Simulation summary

Crystal; Symmetry; System; Functional; Remark; me* [mₑ]
Mg10FeO11; P-1; -; r²SCAN+U; -; 11.00
KLiInCl3; P21/m; -; r²SCAN+rVV10; -; 1.40
MgLi₂SnSSe₃; Cm, monoclinic; -; PBEsol; -; 0.24
SrCu₂TiS₄; I222, orthorhombic; -; r²SCAN; -; 1.50
C13H12O2S2; P21; -; r²SCAN+rVV10; -; 11.00
Rb₂Al₂Sb₂O₇; P-3m1, trigonal; -; r²SCAN; -; 0.75
K2AgBr4; P4/mmm; -; r²SCAN+rVV10; -; 1.40
InGa₃Al₂Sb₆; Pmm2, orthorhombic; -; r²SCAN; doubtful; 0.13
Na₆AmO₆; R-3, rhombohedral; -; r²SCAN; -; 13.00
CdBe₄S₃Te₂; Imm2, orthorhombic; [001]–[100] shear strain: +1.12%; r²SCAN; -; 0.62
YGaSe₃; P3m1, trigonal; -; r²SCAN+rVV10; -; 0.15
C₁₈H₂₀N₈O₂Pd; P-1, triclinic; -; r²SCAN+rVV10; -; 5.60
TiSiO₄; F-43m, cubic; -; LDA; -; 3.44
SrAl₂Ge₂O₈; P-3, trigonal; -; AK13; -; 0.66
NiAu₂F₈; C2/m, monoclinic; -; rVV10; doubtful; 0.82
RbLi₂BrCl₂; Immm, orthorhombic; +1.6% [010] uniaxial strain, lateral dimensions fixed; LDA; -; 0.38
CsAgTe; P63/mmc; -; LDA+SOC; doubtful: the gap is so narrow that the bands may be inverted; 0.05
CsRb₂AgF₄; Cmcm, orthorhombic; -; r²SCAN; -; 0.62
Na₂TlInO₄; P2/m, monoclinic; -; r²SCAN; -; 0.29
CuScSnTe3; Pnma; -; r²SCAN+rVV10; -; 0.51
BaIn2O4; P21/c; -; r²SCAN; -; 0.29
RbTiVBr₆; C2/c, monoclinic; -; r²SCAN+U+rVV10; -; 23.00
CeAl₂PuO₆; C2, monoclinic; -; r²SCAN+U; -; 6.30
KCo₂F₆; C2/m, monoclinic; -; r²SCAN+U; -; 11.00
C4H5N3O2; P1; -1% uniaxial strain along [010]; r²SCAN+D3(BJ); doubtful; 2.59
Cs₂AgAuH₆; I4/mmm, tetragonal; -; r²SCAN; -; 0.54
KBiSn₂Br₈; P2/m, monoclinic; -; r²SCAN+rVV10; -; 0.49
Cu₂Zn₃(SO₄)₂(OH)₆·4H₂O; P-1, triclinic; -; r²SCAN; -; 49.00
CrV₂O₆; C2, monoclinic; -; r²SCAN+U; -; 3.40
russellite Bi₂WO₆; -; -; r²SCAN; -; 1.70
KZn2UCl8; R-3; -; r²SCAN+U; -; 2.40
Cu(NH₃)Cl; I2₁3, cubic; -; r²SCAN+rVV10; -; 0.55